RuAl₂ in Fm3̄m, cubic was studied in PET-OMAD-S (machine-learned potential), where its volume of the unit cell equals 195.1 Å³, its number of atoms in the cell equals 12 and its volume per atom equals 16.26 Å³.
Within HISS, Mn₈N in Fm3̄m, cubic (remark: doubtful) is found to have a cell volume of 624.9 Å³, a number of formula units Z of 4 and a volume per atom of 17.36 Å³.
Within vdW-DF3-opt2, Ir₄GeSi in P4mm, tetragonal is found to have a volume of the unit cell of 88.93 Å³ and a number of atoms in the cell of 6.
Ag₅Hf in P4/mmm, tetragonal was studied in HSEsol, where its unit-cell volume (Z = 1) equals 105.5 Å³ and its volume per atom equals 17.58 Å³.
ZrSiS in P4/nmm, tetragonal was studied in PET-OMAD-S (machine-learned potential), where its unit cell volume (Z = 2) equals 99.37 Å³ and its volume per atom equals 16.56 Å³.
Mo₂Ta₅ in R3̄m, rhombohedral was studied in HSE, where its volume of the unit cell (hexagonal axes, Z = 3) equals 361.7 Å³.
Within LDA, HfSeTe in F4̄3m, cubic is found to have a cell volume of 1274 Å³ and a number of atoms in the cell of 48.
LaOSe in P-3m1 was studied in r2SCAN+rVV10, where its cell volume V equals 135.9 Å³ and its number of atoms in the cell equals 6.